First-principles data

* GaAu4Hf (space group Cmmm): DFT-PBEsol cell volume 207.4 Å³, number of formula units Z 2
* SrSiN2 (space group Cmce): hybrid DFT (HSE06) cell volume (32 atoms) 437.9 Å³
* Cu2NCl (space group C2): PET-MAD-S 1.6 (machine-learned potential) cell volume 114.1 Å³, number of atoms in the cell 8
* GaAl (space group P4/mmm): DFT (r2SCAN) cell volume 32.98 Å³, number of formula units Z 1, volume per atom 16.49 Å³
* HgCsF2 (space group P21/c): DFT (r2SCAN) cell volume 394.1 Å³, number of atoms in the cell 16
* half-Heusler lanthanum platinum bismuthide: DFT-PBE cell volume 338.9 Å³, number of formula units Z 4, volume per atom 28.24 Å³
* cubic trilithium bismuthide (space group Fm-3m): DFT (r2SCAN) cell volume 298.4 Å³, number of formula units Z 4
* Ge2SnTe2S2 (space group Cm): hybrid DFT (HSE06) cell volume (14 atoms) 369.1 Å³, volume per atom 26.37 Å³
* SrZrTe6 (space group Amm2): PBE+D3(BJ) cell volume (Z = 2) 464.5 Å³, volume per atom 29.03 Å³
* BAl4As5 (space group I-4): DFT (r2SCAN) cell volume 416.1 Å³, number of formula units Z 2, volume per atom 20.80 Å³
* C2H5F6N2Sb (space group P21/c): rVV10 cell volume 710.0 Å³, number of formula units Z 4
* Zn2Rh7Ca3 (space group R-3m): DFT (r2SCAN) cell volume (hexagonal axes) 615.2 Å³, number of atoms in the cell 36
* Zn4Au4La3 (space group Immm): DFT (r2SCAN) cell volume (Z = 2) 477.0 Å³
* Mo2HfB3 (space group Cmcm): DFT (r2SCAN) cell volume 264.0 Å³, number of formula units Z 4, volume per atom 11.00 Å³
* SnPdLa (space group Pnma): DFT (r2SCAN) cell volume (Z = 4) 295.0 Å³, volume per atom 24.58 Å³
* Ru2Ge (space group Immm): hybrid DFT (HSE06) cell volume (6 atoms) 84.65 Å³